- L12 Fe3Al (Pm-3m): DFT (LDA) unit cell volume (4 atoms) 44.62 Å³
- Sr₂SeS₂ (No. 12): r2SCAN+D4 conventional cell volume (Z = 2) 270.3 Å³, volume per atom 27.03 Å³
- Al₂SeS (No. 10): AM05 volume of the unit cell 200.7 Å³, number of formula units Z 2
- EuIF (No. 129): r2SCAN+rVV10 volume of the unit cell (Z = 2) 154.6 Å³